Calculated properties

Hf₀.₄Ta₀.₂₃Te₀.₃₇O₂.₁₁₅ glass / r²SCAN+rVV10 (remark: a learned potential made the glass; this method failed its lab check; its conductivities tend to be low) / Allen-Feldman thermal conductivity at 600 K: 0.718 W m⁻¹ K⁻¹
Hf₀.₉Al₀.₁O₁.₉₅ glass / r²SCAN+rVV10 (remark: a learned potential made the glass; this method failed its lab check; its conductivities tend to be low) / Allen-Feldman thermal conductivity at 600 K: 1.00 W m⁻¹ K⁻¹
amorphous Hf38Zr29La21Mg12 oxide / r²SCAN+rVV10 (remark: a learned potential made the glass; this method failed its lab check; its conductivities tend to be low) / Allen-Feldman thermal conductivity at 600 K: 0.952 W m⁻¹ K⁻¹
Si₀.₄₁Al₀.₃₈Ca₀.₂₁O₁.₆ glass / r²SCAN+rVV10 (remark: a learned potential made the glass; this method failed its lab check; its conductivities tend to be low) / Allen-Feldman thermal conductivity at 600 K: 1.16 W m⁻¹ K⁻¹
In₁₅Sb₅Se₈₀ glass / r²SCAN+rVV10 (remark: a learned potential made the glass; this method failed its lab check; its conductivities tend to be low) / Allen-Feldman thermal conductivity at 600 K: 0.156 W m⁻¹ K⁻¹
SiAlOxNy glass (Si:Al = 73:27, O:N = 27:73) / r²SCAN+rVV10 (remark: a learned potential made the glass; this method failed its lab check; its conductivities tend to be low) / Allen-Feldman thermal conductivity at 100 K: 0.504 W m⁻¹ K⁻¹ / Allen-Feldman thermal conductivity at 150 K: 0.822 W m⁻¹ K⁻¹ / Allen-Feldman thermal conductivity at 200 K: 1.07 W m⁻¹ K⁻¹ / Allen-Feldman thermal conductivity at 250 K: 1.25 W m⁻¹ K⁻¹ / Allen-Feldman thermal conductivity at 400 K: 1.57 W m⁻¹ K⁻¹ / Allen-Feldman thermal conductivity at 500 K: 1.68 W m⁻¹ K⁻¹
In₀.₆₆Ga₀.₃₄O₁.₅ glass / r²SCAN+rVV10 (remark: a learned potential made the glass; this method failed its lab check; its conductivities tend to be low) / Allen-Feldman thermal conductivity at 100 K: 0.450 W m⁻¹ K⁻¹ / Allen-Feldman thermal conductivity at 150 K: 0.587 W m⁻¹ K⁻¹ / Allen-Feldman thermal conductivity at 200 K: 0.681 W m⁻¹ K⁻¹ / Allen-Feldman thermal conductivity at 250 K: 0.746 W m⁻¹ K⁻¹ / Allen-Feldman thermal conductivity at 400 K: 0.845 W m⁻¹ K⁻¹ / Allen-Feldman thermal conductivity at 500 K: 0.874 W m⁻¹ K⁻¹
LaAlHfZrOxNy glass (La:Al:Hf:Zr = 43:22:18:17, O:N = 54:46) / r²SCAN+rVV10 (remark: a learned potential made the glass; this method failed its lab check; its conductivities tend to be low) / Allen-Feldman thermal conductivity at 600 K: 0.820 W m⁻¹ K⁻¹